Calculated properties

Calculations on hexagonal ordered La5Sn1.5Ge1.5 [P-62m] with DFT-r2SCAN yield an electric field gradient Vzz at Sn of 6.58 ×10²¹ V/m², an asymmetry parameter of the electric field gradient at Sn of 0.47, an electric field gradient Vzz at Ge of 5.18 ×10²¹ V/m², an asymmetry parameter of the electric field gradient at Ge of 0.99, a Ge quadrupolar coupling magnitude of 24.5 MHz and a highest Ge NQR frequency of 3.74 MHz.
Calculations on Sr2Cu2ZnO2Se2 [I4/mmm] with DFT-r2SCAN yield an rms thermal displacement of Sr atoms parallel to c at 298 K of 0.090 angstrom, a square root of the mean-square displacement (MSD) of Sr along an axis normal to c at 298 K of 0.088 angstrom, an rms thermal displacement of Cu atoms parallel to c at 298 K of 0.129 angstrom, a square root of the mean-square displacement (MSD) of Cu along an axis normal to c at 298 K of 0.167 angstrom, an rms thermal displacement of Zn atoms parallel to c at 298 K of 0.137 angstrom and a square root of the mean-square displacement (MSD) of Zn along an axis normal to c at 298 K of 0.071 angstrom.
Calculations on monoclinic ordered SiTe1.5S0.5 [Cm] with r²SCAN + spin-orbit coupling (remark: The undoped crystal's own electrons and holes change the coefficient by 10 μV/K or more up to 10¹⁹ per cm³ at 900 K, and the second set's often at heavier doping and lower temperature too. Those values hang on the gap, and on giving electrons and holes the same relaxation time. r2SCAN usually makes a gap too narrow. HSE06 gives these bands a gap of 1.38 eV) yield an undoped electrical conductivity over relaxation time at 600 K of 0.00093 ×10¹⁸ per Ω m s and an undoped electrical conductivity over relaxation time at 900 K of 0.032 ×10¹⁸ per Ω m s.
With r²SCAN+U shifted to the HSE06 gap, we obtain for Cs3Li2CeBr8 [P-3m1] a no(589 nm) of 1.63 and a c-axis refractive index at 589 nm of 1.65.
With DFT-HSE06, we obtain for monoclinic Mn2O3 [C2/c] a theoretical band gap of 2.47 eV. In experiments on Mn2O3 (ζ, perovskite, P-1), the band gap is 0.45 eV (direct).
With r²SCAN with HSE06 band edges, we obtain for chromium incorporated on the zirconium sublattice (Cr_Zr) in c-Zr3N4 (equilibrated with the crystal's decomposition phases) a formation energy with the Fermi level at midgap of 1.78 eV.
With DFT-r2SCAN, we obtain for V4Mo2Ru3 [P-3m1] an electric field gradient Vzz at Mo of -0.23 ×10²¹ V/m², an asymmetry parameter of the electric field gradient at Mo of 0.00, a Mo quadrupolar coupling magnitude of 0.120 MHz and a highest Mo NQR frequency of 0.036 MHz.
Calculations on orthorhombic FeNi [Pmmn] with DFT-r2SCAN yield a ρλ along the worst axis of 12.7 ×10⁻¹⁶ Ω m² and a spin polarization of the current of 63 %.